compound, symmetry, method, result
BSe, No. 190, r2SCAN+rVV10, volume of the conventional unit cell (56 atoms) 940.2 Å³
ordered Ga₀.₅Al₀.₅P, No. 115, DFT (r2SCAN), volume of the conventional unit cell 82.33 Å³; number of atoms in the cell 4
EuPt₄In₄, No. 194, PBE+U, volume of the conventional unit cell (18 atoms) 385.6 Å³
Na₂PbGeTeSe₃, No. 8, DFT (r2SCAN), volume of the conventional unit cell 433.2 Å³; number of atoms in the cell 16; volume per atom 27.08 Å³
Ta₃Cu₂, No. 139, SevenNet-l3i5 (machine-learned potential), volume of the conventional unit cell 158.3 Å³; number of formula units Z 2
MgCdS₂, No. 156, MACE-MPA-0+D3(BJ) (machine-learned potential), volume of the conventional unit cell 95.01 Å³; number of formula units Z 1
FrNiH, Cmcm, hybrid DFT (HSE06), volume of the conventional unit cell 294.4 Å³; number of formula units Z 4; volume per atom 24.53 Å³
2H-MoS₂, -, vdW-DF-cx, volume of the conventional unit cell 105.6 Å³; number of formula units Z 2